| Compound | Space group | Theory | Result |
|---|---|---|---|
| BaSi2 | P4332 | PBEsol+D3 | unit cell volume (12 atoms) 293.0 Å³ |
| rhombohedral CdCl2 | R-3m, rhombohedral | SevenNet-l3i5+D3(BJ) (machine-learned potential) | unit cell volume (hexagonal axes) 223.8 Å³; number of formula units Z 3 |
| cubic Hf4SiGe3O16 | P-43m, cubic | MACE-MPA-0+D3(BJ) (machine-learned potential) | unit cell volume 596.6 Å³; number of formula units Z 1 |
| Ti3Ta3Se8 | P-6 | r²SCAN+rVV10 | unit cell volume (Z = 1) 296.7 Å³; volume per atom 21.19 Å³ |